Calculated properties

r²SCAN+rVV10 gives BeSi2O5 (P-1) a total magnetic moment per atom of 0.0 Bohr magnetons per atom.

r²SCAN+U predicts that RbCaCrO4 (P21/m) has a saturation magnetic polarisation J_s of 0.098 T.

r²SCAN+rVV10 gives P-3m1 MgAl2C2(10-11) on I-42d CuInS2(101) a separation work of 0.936 J/m2, a shortest distance across the interface of 1.95 Å and an interface dipole potential step ΔV of -0.900 eV.

r²SCAN+rVV10 predicts that InTiS2 (P3m1) has an electronic density of states at the Fermi level N(E_F) of 0.52 per eV per atom.

DFT (r2SCAN) predicts that N migration by the vacancy mechanism in LaAlO3 (rhombohedral, on O's site, paired with a vacancy of O, charge +1) (remark: this method missed its lab check) has a migration energy for three-dimensional diffusion of 1.22 eV.

WC gives TaTi2Al4 (I4/mmm) a density of electronic states g(E) within roughly 0.2 eV on either side of the Fermi level of 0.561 states/eV per atom.

r²SCAN+rVV10 gives K2Sc2USe6 (C2/m) an occupation n_3p per K atom of 6.0, a barycentre of the filled part of the K 3p band referenced to the valence band edge E_v of -14.07 eV, an occupation n_3d per Sc atom of 1.6, an occupation n_6d per U atom of 2.4, an occupation n_5f per U atom of 2.9 and a barycentre of the filled part of the U 5f band referenced to the valence band edge E_v of -0.64 eV.

BEEF-vdW predicts that RaNiCl6 (R-3m) (on the lattice of RaPdCl6) has a Voigt–Reuss–Hill shear modulus of 4.71 GPa, an E_VRH of 12.57 GPa, a second-order elastic constant C11 of 13.10 GPa, a second-order elastic constant C12 of 7.23 GPa and a second-order elastic constant C13 of 10.59 GPa.

DFT (r2SCAN) predicts that Sr2CaTi3O9 (P4/mmm) has an E_f of -3.4 eV atom⁻¹.

r²SCANh predicts that Li16Ta15SbO48 (Cm) has a calculated E_gap with SO coupling of 3.98 eV, a calculated density of 7.66 g cm⁻³ and an energy relative to competing phases of 123 meV/atom.

PET-OMat-S (machine-learned potential) gives Hg2Cd3S4Se (R3m) a bulk modulus B of 50 GPa.

HSE06+D3 predicts that C8H20AuF6N4P (C2/m) (at 3 GPa) (remark: doubtful: the k-points may have missed a band edge, or a crossing of bands) has a calculated lowest direct bandgap of 4.826 eV.

hybrid DFT (HSE06) gives SrVOSe2 (C2/m) a calculated band-gap energy of 0.0 eV.

DFT (r2SCAN) gives W2Ir3B5 (Imm2) a CIE L* of 77, a CIELAB red-green coordinate a* of 0.00, a b* value of 1 and a C* value in CIELAB color space of 1.

DFT (r2SCAN) gives BaMgMnS3 (Cmcm) a constant-volume specific heat capacity at 298 K of 0.443 J/g·K.

DFT (r2SCAN) predicts that Y6NiAs2 (P-62m) has a G of 39.0 GPa, an E-modulus of 98.3 GPa, a Poisson coefficient of 0.26, a calculated density of 5.54 g cm⁻³, a bulk modulus of 68.2 GPa and an A_U of 0.17.